Compound & Symmetry & Case & Theory & Result \\
\hline
Sc$_2$Pd$_3$ & Cmcm & - & r²SCAN & shear modulus 28 GPa; Young's modulus 78 GPa \\
Mg$_6$RhZn & I4/mmm & - & r²SCAN & interband ε2 (0.5 eV) 71; interband ε2 (0.75 eV) 51; interband ε2 (1 eV) 39; interband ε2 (1.25 eV) 31; interband ε2 (1.5 eV) 31; interband ε2 (2 eV) 23 \\
VPd$_2$Al & Fm$\bar{3}$m & with the lattice vectors of VNi$_2$Al & SCAN+rVV10 & magnetic moment 0.5 μB/atom \\
Zn$_2$IrBr$_8$ & C2/m & - & HSE & calculated band gap 1.1 eV \\
skutterudite SrRu$_4$Sb$_{12}$ & - & Mössbauer hyperfine parameters of 99Ru & r²SCAN & isomer shift against Ru metal (Ru) -0.52 mm/s; quadrupole coupling (Ru) 0.42 mm/s; field gradient Vzz (Ru) 5.48 ×10²¹ V/m²; field gradient's asymmetry (Ru) 0.00 \\
SrPdTe & I4$_1$md & (110) facet, film thickness 4.7 Å & optB88-vdW & surface ionization energy 4.0 eV \\
Ga$_2$AlSb$_3$ & Pmm2 & - & r²SCAN & volume 29 Å³/atom \\
SrClI & P4/nmm & - & GGA-PBEsol & static dielectric constant 11 \\